Computed values

[DFT-r2SCAN] ZrLa6O12 [R-3, No. 148] (remark: has imaginary modes; may be too low, without LO-TO splitting): highest phonon frequency = 610 cm-1
[DFT-r2SCAN] CsBe2(HPO4)(PO4) [P-1]: volume = 12.2 Å³ per atom
[DFT-r2SCAN] CaRuAs2 [P4/nmm]: plasma frequency = 5.52 eV, rms Fermi velocity = 7.75 ×10⁵ m/s, resistivity times mean free path = 15.8 ×10⁻¹⁶ Ω m², lowest plasma frequency = 0.66 eV, highest plasma frequency = 6.75 eV, resistivity times mean free path along best axis = 10.7 ×10⁻¹⁶ Ω m²
[r2SCAN+rVV10] tetragonal Sn(101)/rhombohedral RbLuO2(0001) interface (remark: this method failed a lab check: work of separation): work of separation = 0.364 J/m²
[r2SCAN+rVV10] BiCdI [P21/m]: hole mass (at 19° from a) = 0.35 m_e, hole mass (along b) = 0.54 m_e, hole mass (at 19° from the normal to the ab plane) = 3.6 m_e
[DFT-r2SCAN] Ga2CuPtLa [P4/nmm, No. 129]: electrons per atom (filled shells, Cu 3d) = 9.7, band centre from the Fermi level (filled shells, Cu 3d) = -3.19 eV, electrons per atom (filled shells, Ga 4s) = 1.2, band centre from the Fermi level (filled shells, Ga 4s) = -6.53 eV, electrons per atom (filled shells, Ga 4p) = 2.3, band centre from the Fermi level (filled shells, Ga 4p) = -2.78 eV
[DFT-r2SCAN] Zr3Co8Au [P3m1]: states at the Fermi level = 1.02 per eV per atom
[r2SCAN+rVV10] 3R-NbSe2 [R3m]: mean phonon frequency (Nb) = 197 cm-1, mean phonon frequency (Se) = 167 cm-1